Calculated properties

compound & symmetry & method & remark & result \\
\hline
CuIn2SbO6 & R3 & r²SCAN & - & E above hull 92 meV atom⁻¹; crystal binding energy relative to isolated atoms 4.31 eV/atom; electronic DOS g(E$_{F}$) 0.13 per eV per atom; bare Sommerfeld coefficient 3.1 mJ/(mol K²); mass per unit volume 6.77 g/cm^3; formation enthalpy with spin-orbit coupling -1.476 eV/atom \\
MnFePtAl$_{3}$ & No. 139 & PBEsol+DMFT & - & electronic specific-heat coefficient γ 51.762 mJ/(mol K²) \\
RhPt5 & Cmmm & PBEsol+DMFT & - & electronic specific-heat coefficient γ 33.024 mJ/(mol K²) \\
amorphous Al86Hf7Si7 oxide & - & r²SCAN+rVV10 & a learned potential made the glass & S$_{vib}$(300 K) 1.61 k_B per atom; zero-point vibrational energy (ZPVE) 90.6 meV atom⁻¹ \\
NbV3C2 & Imma & r²SCAN & - & E above hull 101 meV atom⁻¹; crystal binding energy relative to isolated atoms 6.42 eV/atom; electronic DOS g(E$_{F}$) 0.65 per eV per atom; bare Sommerfeld coefficient 9.24 mJ/(mol K²); mass per unit volume 6.30 g/cm^3 \\
perovskite-type ErRh3B & - & r²SCAN & - & E above hull 0.0 meV atom⁻¹; electronic DOS g(E$_{F}$) 0.62 per eV per atom; bare Sommerfeld coefficient 7.25 mJ/(mol K²); mass per unit volume 11.29 g/cm^3; total magnetic moment μ$_{tot}$ excluding 4f electrons 0.48 μB per formula unit \\
CaIr$_{2}$Si$_{2}$ & No. 62 & r²SCAN, harmonic & - & ratio of the frequencies just above and just below the lowest phonon gap in r2SCAN (1 for a gapless spectrum) 1.23; r2SCAN zero-point vibrational energy 40.6 meV atom⁻¹; lattice vibrational entropy (r2SCAN, T = 298 K) 149.0 J/(mol K) \\
a-Si-B-O-N (cation ratio Si:B = 91:9, N/(N+O) = 0.71) & - & r²SCAN+rVV10 & a learned potential made the glass & S$_{vib}$(300 K) 1.25 k_B per atom; zero-point vibrational energy (ZPVE) 112 meV atom⁻¹ \\
W2Ir2PtB5 & Imm2 & r²SCAN & - & E above hull 17 meV atom⁻¹; crystal binding energy relative to isolated atoms 7.03 eV/atom; electronic DOS g(E$_{F}$) 0.33 per eV per atom; bare Sommerfeld coefficient 7.9 mJ/(mol K²); mass per unit volume 15.44 g/cm^3; formation enthalpy with spin-orbit coupling -0.330 eV/atom \\
Mn5Ge & Cmmm & r²SCAN & - & E above hull 23 meV atom⁻¹; crystal binding energy relative to isolated atoms 3.42 eV/atom; electronic DOS g(E$_{F}$) 0.66 per eV per atom; bare Sommerfeld coefficient 9.30 mJ/(mol K²); mass per unit volume 6.90 g/cm^3 \\
Ti3Bi & P21/m & r²SCAN & - & E above hull 31 meV atom⁻¹; crystal binding energy relative to isolated atoms 4.24 eV/atom; electronic DOS g(E$_{F}$) 1.02 per eV per atom; bare Sommerfeld coefficient 9.60 mJ/(mol K²); mass per unit volume 7.74 g/cm^3; formation enthalpy with spin-orbit coupling -0.126 eV/atom \\
Gd3YAu4 & Pmm2 & r²SCAN & - & E above hull 1 meV atom⁻¹; crystal binding energy relative to isolated atoms 4.63 eV/atom; electronic DOS g(E$_{F}$) 0.66 per eV per atom; bare Sommerfeld coefficient 12.56 mJ/(mol K²); mass per unit volume 11.51 g/cm^3; formation enthalpy with spin-orbit coupling -0.937 eV/atom \\